We ran PBE against the same mixture on Nb2AlC MAX phase (P63/mmc) (compare: mixture) and found that its PBE energy relative to the mixture of competing phases is -21 meV per atom.

When TaO2 (No. 14) (compare: mixture) is calculated with PBE against the same mixture, the PBE energy relative to the mixture of competing phases is 44 meV per atom.

When ReTcB4 (No. 59) (compare: mixture) is calculated with PBE against the same mixture, the PBE energy relative to the mixture of competing phases is -3 meV per atom.

We ran PBE against the same mixture on MgBe3SiC3 (No. 11) (compare: mixture) and found that its PBE energy relative to the mixture of competing phases is 75 meV per atom.

We ran PBE against the same mixture on CaLaRh2P2 (No. 44) (compare: mixture) and found that its PBE energy relative to the mixture of competing phases is 28 meV per atom.

When Cs3Ag2O4 (Cmcm) (compare: mixture) is calculated with PBE against the same mixture, the PBE energy relative to the mixture of competing phases is 33 meV per atom.